First-principles data

PET-OMat-S (machine-learned potential) gives dhcp Pd a cell volume (4 atoms) of 61.42 Å³. PBE gives LiReO4 [P-43m] a cell volume of 83.82 Å³ and a number of formula units Z of 1. PET-OMat-S (machine-learned potential) gives ZrSi5C6 [P3m1] a cell volume (Z = 1) of 137.4 Å³ and a volume per atom of 11.45 Å³. r2SCAN+rVV10 gives Rb2MnNp3S8 [R3m] a cell volume (hexagonal axes, 42 atoms) of 1314 Å³. r2SCAN+rVV10 predicts that BaGeB2O6 [I4/m] has a cell volume of 449.6 Å³ and a number of atoms in the cell of 40. PBEsol gives Sr4TeSe3 [P4/mmm] a cell volume of 251.7 Å³ and a number of formula units Z of 1. PET-OMat-S (machine-learned potential) gives LaYRe4Si2C2 [Amm2] a cell volume (20 atoms) of 322.7 Å³. AM05 predicts that AlIrLi2 [I4/mmm] has a cell volume of 108.9 Å³ and a number of atoms in the cell of 8. r2SCAN gives orthorhombic WB a cell volume (Z = 4) of 82.80 Å³. r2SCAN gives Ni2Pt2Ag5 [Immm] a cell volume of 279.0 Å³ and a number of formula units Z of 2. r2SCAN+rVV10 gives CH6LiN5O5 [P21/c] a cell volume of 681.1 Å³, a number of formula units Z of 4 and a volume per atom of 9.460 Å³. r2SCAN predicts that CdHg2Zn3S6 [P3m1] has a cell volume (12 atoms) of 270.5 Å³. r2SCAN predicts that SrMg4Pt [Pmma] has a cell volume (12 atoms) of 297.2 Å³. r2SCAN gives Ti3TaC4 [Pm-3m] a cell volume of 83.20 Å³ and a number of atoms in the cell of 8. r2SCAN+rVV10 predicts that TlGaSi3As4 [C2/m] has a cell volume (36 atoms) of 914.4 Å³. r2SCAN predicts that SrInRuO5 [P-1] has a cell volume (Z = 2) of 235.7 Å³. PET-OMat-S (machine-learned potential) predicts that SrCuMnGe2 [I-4m2] has a cell volume (Z = 2) of 194.5 Å³. r2SCAN predicts that Mn4GaAl5 [C2/m] has a cell volume of 302.6 Å³ and a number of atoms in the cell of 20. PET-OMat-S (machine-learned potential) gives Ir2Co [Immm] a cell volume (Z = 2) of 79.75 Å³. r2SCAN predicts that V2FeSi2 [P4/mbm] has a cell volume (Z = 2) of 126.9 Å³. PBEsol predicts that Pd2Si [P-62m] has a cell volume (9 atoms) of 124.8 Å³ and a volume per atom of 13.87 Å³. r2SCAN+D3(BJ) predicts that TaPt2S3Se3 [P3m1] has a cell volume (9 atoms) of 185.1 Å³ and a volume per atom of 20.56 Å³. PBEsol gives tetragonal SrHfO3 a cell volume (20 atoms) of 268.8 Å³. PET-MAD-S 1.6 (machine-learned potential) gives InWN3 [P21/m] a cell volume (Z = 2) of 151.9 Å³ and a volume per atom of 15.19 Å³.